breathing pyrochlore CuInCr<sub>4</sub>Se<sub>8</sub>
functional: r²SCAN
mean coefficient of linear thermal expansion at 100 K: 5.9 ppm/K
mean coefficient of linear thermal expansion at 200 K: 9.0 ppm/K
mean coefficient of linear thermal expansion at 300 K: 9.8 ppm/K
mean coefficient of linear thermal expansion at 400 K: 10.1 ppm/K
mean coefficient of linear thermal expansion at 500 K: 10.3 ppm/K
mean coefficient of linear thermal expansion at 700 K: 10.4 ppm/K

TbMn2Si2 [I4/mmm]
functional: r²SCAN
mean coefficient of linear thermal expansion at 100 K: 6.6 ppm/K
mean coefficient of linear thermal expansion at 200 K: 10.6 ppm/K
mean coefficient of linear thermal expansion at 300 K: 11.9 ppm/K
mean coefficient of linear thermal expansion at 400 K: 12.4 ppm/K
mean coefficient of linear thermal expansion at 500 K: 12.6 ppm/K
mean coefficient of linear thermal expansion at 700 K: 12.7 ppm/K

tetragonal Si<sub>3</sub>C [P-4m2]
functional: r²SCAN
mean coefficient of linear thermal expansion at 1000 K: 4.9 ppm/K
mean coefficient of linear thermal expansion at 1300 K: 4.9 ppm/K

alpha-Si<sub>3</sub>N<sub>4</sub> [P31c]
functional: r²SCAN
mean coefficient of linear thermal expansion at 1000 K: 3.4 ppm/K
mean coefficient of linear thermal expansion at 1300 K: 3.6 ppm/K